First-principles data

| compound | space group | method | remark | magnetic moment [μB/formula unit] |
|---|---|---|---|---|
| rhombohedral NaAcSe$_2$ | R$\bar{3}$m, #166 | PBE0 | - | 0.00 |
| LaFe10Ga3 | Fmm2 | DFT-PBE | another spin order may be lower | 20.64 |
| cubic Mn$_4$Rh$_4$BiSb$_3$ | P$\bar{4}$3m, #215 | AM05 | another spin order may be lower | 13.78 |
| CrTa2O6 | P42/mnm | r2SCAN+U | - | 4.00 |
| AgBi2NbTe2O10 | P-1 | DFT-HSE06 | - | 0.00 |
| MnI2 | P-3m1 | PBE+D3 | D3 may have made this false; in its own antiferromagnetic order | 0.00 |
| monoclinic Fe$_2$VSe$_4$ | C2/m, #12 | r2SCAN+rVV10 | - | 0.00 |
| trigonal CsAgMnCl$_6$ | P312, #149 | r2SCAN+U+rVV10 | - | 3.00 |
| NbSe2Cl2 | P-1 | r2SCAN+rVV10 | - | 0.00 |
| orthorhombic RhPt$_2$ | Cmcm, #63 | r2SCAN+rVV10 | the magnetic order is undecided | 1.46 |
| ilmenite-type MgMnO$_3$ | - | r2SCAN+U | - | 3.0 |
| triclinic PbAu$_2$O$_5$ | P1, #1 | r2SCAN+rVV10 | - | 0.02 |
| AuI | P4/nmm | optB86b-vdW | - | 0.00 |
| cubic MnIrCoAl | F$\bar{4}$3m, #216 | DFT-HSE06 | other calculations of this phase find no net moment | 5.05 |
| cubic Nb$_4$C$_3$ | Pm$\bar{3}$m, #221 | r2SCAN+rVV10 | - | 0.00 |
| Li2Ti3VO8 | P63mc | DFT-r2SCAN | - | 0.00 |
| orthorhombic CsRbZnF$_5$ | Pmmm, #47 | DFT-r2SCAN | - | 0.00 |
| monoclinic WSi$_2$O$_6$ | C2/c, #15 | r2SCAN+U | the magnetic order is undecided | 2.00 |
| cubic PaO$_2$H | Fm$\bar{3}$m, #225 | DFT-r2SCAN | - | 0.00 |
| trigonal chromium selenide bromide | P3m1, #156 | rVV10 | - | 3.0 |
| trigonal VSeTe | P3m1, #156 | rVV10 | - | 1.12 |
| rhombohedral Tl$_3$PaU$_3$S$_8$ | R$\bar{3}$m, #166 | r2SCAN+rVV10 | - | 10.00 |
| NaNbO2 | P63/mmc | r2SCAN+rVV10 | - | 0.00 |
| rhombohedral TlTcF$_6$ | R$\bar{3}$m, #166 | DFT-r2SCAN | - | 2.0 |